First-principles data

Crystal  Space group  Theory  Result
tetragonal RbTl₄AgO₂S  P4/mmm  MS0  unit-cell volume 260.5 Å³; number of formula units Z 1
L10 NiPd  P4/mmm  r2SCAN  unit-cell volume (2 atoms) 25.80 Å³
tetragonal LaIrAuGa₂  P4/nmm  MACE-MPA-0 (machine-learned potential)  unit-cell volume (10 atoms) 205.0 Å³
tetragonal Rh₄Zn₃Bi  I4/mmm  PBEsol  unit-cell volume 230.7 Å³; number of atoms in the cell 16
monoclinic Te₂PtS₆  C2/m  r2SCAN+D3(BJ)  unit-cell volume 426.5 Å³; number of formula units Z 2; volume per atom 23.69 Å³
ScTi15N8  Imm2  r2SCAN  unit-cell volume 597.6 Å³; number of atoms in the cell 48; volume per atom 12.45 Å³
GeSnO4  Pmmm  PET-MAD-S 1.6 (machine-learned potential)  unit-cell volume 129.4 Å³; number of formula units Z 2; volume per atom 10.78 Å³
tetragonal CdIn₂SiAs₄  I4̄2m  HSE06  unit-cell volume 419.2 Å³; number of formula units Z 2
orthorhombic Ba₂As₂Se₅  Ima2  r2SCAN+rVV10  unit-cell volume 1107 Å³; number of atoms in the cell 36
monoclinic Ni₈GaAs₂  C2/m  r2SCAN  unit-cell volume 254.8 Å³; number of formula units Z 2
monoclinic SnTiMoS₆  Cm  rev-vdW-DF2  unit-cell volume (18 atoms) 355.6 Å³
rhombohedral MnIr₂Al₄  R3̄m  SevenNet-0 (machine-learned potential)  unit-cell volume (hexagonal axes) 318.4 Å³; number of atoms in the cell 21